| formula | symmetry | method | result |
|---|---|---|---|
| Be7Se4S3 | No. 5 | HSEsol | unit cell volume 435.4 Å³; number of formula units Z 2 |
| niobium palladium germanide (NbPdGe) | No. 62 | PET-OMat-S (machine-learned potential) | unit cell volume 194.0 Å³; number of atoms in the cell 12; volume per atom 16.17 Å³ |
| rock-salt TiN | No. 225 | revTPSS | unit cell volume 76.22 Å³; number of formula units Z 4 |
| intermetallic AuCuSn8 | No. 21 | PET-MAD-S 1.6 (machine-learned potential) | unit cell volume (20 atoms) 496.0 Å³ |
| cubic perovskite MgKF3 | No. 221 | MACE-MPA-0 (machine-learned potential) | unit cell volume (Z = 1) 66.50 Å³ |
| sodium gold carbide (NaAuC2) | No. 123 | DFT-r2SCAN | unit cell volume (4 atoms) 72.25 Å³ |
| intermetallic DyPt3Ga2 | No. 194 | DFT-r2SCAN | unit cell volume (12 atoms) 204.7 Å³; volume per atom 17.06 Å³ |
| intermetallic NbSn2 | No. 70 | DFT-r2SCAN | unit cell volume 1081 Å³; number of atoms in the cell 48; volume per atom 22.52 Å³ |
| YSc2B6 | P6/mmm | DFT-r2SCAN | unit cell volume (9 atoms) 97.11 Å³ |
| C6H6BBrO2 | No. 2 | r²SCAN+rVV10 | unit cell volume 348.5 Å³; number of formula units Z 2 |
| palladium platinum sulfide (PdPtS2) | No. 84 | DFT-r2SCAN | unit cell volume (16 atoms) 276.3 Å³; volume per atom 17.27 Å³ |
| scandium aluminum nitride (Sc2AlN3) | No. 139 | DFT-r2SCAN | unit cell volume (12 atoms) 126.6 Å³; volume per atom 10.55 Å³ |